Crystal & Symmetry & Theory & Result \\
\hline
Al2S3 & Cc & DFT (r2SCAN) & stiffness matrix element C44 26.2 GPa; stiffness matrix element C55 23.8 GPa; stiffness matrix element C66 28.0 GPa; stiffness matrix element C15 9.0 GPa; stiffness matrix element C25 -10.6 GPa; stiffness matrix element C35 -4.5 GPa \\
Ba4BiAsCl2 & P2/m & r²SCAN shifted to the HSE06 gap with spin–orbit coupling & calculated offset of the absorption onset above the band gap 0.16 eV; optical absorption edge at 10 μm⁻¹ (direct transitions only) 1.92 eV; α_dir(589 nm) 14 per μm; maximum theoretical PV efficiency for a 0.5-micrometer-thick absorber (direct absorption only) 26.7 % \\
Sc₂AuAlC & P4/mmm & DFT (r2SCAN) & Sc 3d orbital occupancy per atom 1.8; mean energy of the filled scandium 3d states measured from the Fermi level -2.57 eV; Au 5d orbital occupancy per atom 9.6; mean energy of the filled gold 5d states measured from the Fermi level -5.06 eV; Al 3p orbital occupancy per atom 2.2; C 2p orbital occupancy per atom 3.7 \\
Sc₂TaCo₅B₂ & P4/mbm & DFT (r2SCAN) & average net Bader charge per Sc atom 1.57 e; average net Bader charge per Ta atom 0.98 e; average net Bader charge per Co atom -0.58 e; average net Bader charge per B atom -0.61 e \\
C₄H₉As₇ & P2₁/m & r²SCAN+D3(BJ) & heat of formation 0.3 eV/atom \\
C₅H₁₂AlN & P2₁/c & r²SCAN+rVV10 & energy above the ground-state hull 210 meV/atom; E_coh 4.12 eV/atom; volumetric mass density 1.16 g/cm³ \\
Zr5Bi3P & P63/mcm & DFT (r2SCAN) & P 3p orbital occupancy per atom 3.7; mean energy of the filled phosphorus 3p states measured from the Fermi level -4.24 eV \\
AmOBr & P4/nmm & DFT (r2SCAN) & magnetic polarization J 1.06 T; spin polarisation P(E_F) 100 % \\